Computed values

compound; symmetry; system; theory; bulk modulus B [GPa]
lanthanum palladium germanide La3Pd2Ge2; Immm, orthorhombic; -; r2SCAN; 71
intermetallic BaCaMg; Imma, orthorhombic; -; PET-MAD-S 1.6 (machine-learned potential); 16
ordered Cs0.5Rb0.5Mg0.5Cd0.5Sb; Pm, monoclinic; superlattice with 2/2 periodicity; r2SCAN; 20
strontium scandium oxide Sr3Sc2O6; I4/mmm, tetragonal; -; r2SCAN; 113
AgC2MgO6; P-1, triclinic; -; r2SCAN; 94
cobalt palladium silicide CoPdSi2; P21/m, monoclinic; superlattice with 1/1 periodicity; MACE-MPA-0 (machine-learned potential); 164
CuHfKSTe2; Cmcm, orthorhombic; -; r2SCAN+rVV10; 38
TlBiPo2; R-3m; -; r2SCAN+rVV10; 34
ordered SrAg2In0.5Ga1.5; P-4m2, tetragonal; -; r2SCAN; 60
yttrium scandium telluride Y2ScTe4; C2/m, monoclinic; -; r2SCAN; 40
intermetallic Pt5Zn3; Pbam, orthorhombic; -; PBEsol; 221
barium strontium oxide Ba5SrO6; C2/m, monoclinic; -; PBEsol; 79